First-principles data

## AlBP2 (C2/m)
DFT (PBEsol) results
unit cell volume (Z = 4): 232.7 Å³

## monoclinic intermetallic La₅Ga₅Al₂ (C2/m)
r2SCAN meta-GGA results
unit cell volume (24 atoms): 626.9 Å³

## monoclinic Ag₂CdSiSSe₃ (Cm)
PET-OMat-S (machine-learned potential) results
unit cell volume: 408.0 Å³
number of atoms in the cell: 16

## orthorhombic zinc monoantimonide
DFT-LDA results
unit cell volume (Z = 8): 372.5 Å³

## trigonal Ti₅O(AsO₄)₆ (P3̄1c)
HSE06 hybrid DFT results
unit cell volume (72 atoms): 1179 Å³

## tetragonal Ag₁₀Zn₂AsP (I4/mmm)
BEEF-vdW results
unit cell volume: 536.7 Å³
number of formula units Z: 2

## rhombohedral LiBiTe₂ (lithium bismuth telluride) (R3̄m)
r2SCAN meta-GGA results
unit cell volume (hexagonal axes): 359.1 Å³
number of atoms in the cell: 12

## rhombohedral TiRuO₃ (titanium ruthenium oxide) (R3c)
DFT (PBE) results
unit cell volume (hexagonal axes): 311.7 Å³
number of atoms in the cell: 30

## tetragonal Al₃Sb₂P (I4̄m2)
DFT (PBE) results
unit cell volume (12 atoms): 321.7 Å³

## urea (CH4N2O) (P-421m)
SevenNet-0+D3(BJ) (machine-learned potential) results
unit cell volume (16 atoms): 141.4 Å³

## Na3CrO4 (I-42m)
DFT (PBEsol) results
unit cell volume (Z = 2): 218.5 Å³

## cubic Ge₃P₄ (P4̄3m)
r2SCAN meta-GGA results
unit cell volume: 142.4 Å³
number of formula units Z: 1

## Zr4GeSn3 (P-43m)
HSE06 hybrid DFT results
unit cell volume: 268.8 Å³
number of formula units Z: 1
volume per atom: 33.60 Å³

## tetragonal Rb₄RhAsCl₁₂ (P4/mmm)
r²SCAN+rVV10 results
unit cell volume (Z = 1): 468.5 Å³

## CaSn2Se3 (P-3m1)
rSCAN results
unit cell volume (6 atoms): 164.1 Å³

## tetragonal Pr₇O₈Te₂ (P4̄m2)
r²SCAN+D4 results
unit cell volume (Z = 2): 717.1 Å³

## In3O5 (P-1)
r2SCAN meta-GGA results
unit cell volume (Z = 8): 855.7 Å³
volume per atom: 13.37 Å³

## ScGaN2 (C2/m)
PET-OMAD-S (machine-learned potential) results
unit cell volume: 165.8 Å³
number of formula units Z: 4

## wurtzite GaN (P63mc)
SOGGA results
unit cell volume: 45.08 Å³
number of atoms in the cell: 4
volume per atom: 11.27 Å³

## monoclinic diphosphorus triselenide (P2₁/c)
r²SCAN+rVV10 results
unit cell volume (20 atoms): 505.4 Å³

## orthorhombic CsGaP (cesium gallium phosphide) (Immm)
r2SCAN meta-GGA results
unit cell volume: 450.1 Å³
number of atoms in the cell: 12

## Li2PtSb (F-43m)
r2SCAN meta-GGA results
unit cell volume (Z = 4): 251.2 Å³

## orthorhombic ErGdIr₂Ge₄ (erbium gadolinium iridium germanide) (Immm)
PBE+U results
unit cell volume (32 atoms): 618.6 Å³

## orthorhombic MoCr₂Si₆ (molybdenum chromium silicide) (C222)
PET-OMAD-S (machine-learned potential) results
unit cell volume: 219.4 Å³
number of formula units Z: 2